formula & space group & case & method & remark & E_surf [J m-2] \\
\hline
rhombohedral Al6C5 (10-11) & No. 167 & - & DFT (r2SCAN) & perhaps lowered by a distortion & 0.48 \\
Pr3CuSi2 & Pnma & (101) surface & DFT (r2SCAN) & - & 0.90 \\
hexagonal ScAlCO (10-10) & No. 186 & - & r2SCAN+rVV10 & - & 1.82 \\
Ba8Sr7Bi8MgIn8O48 & P1 & (010) surface & DFT (r2SCAN) & may be polar & 1.09 \\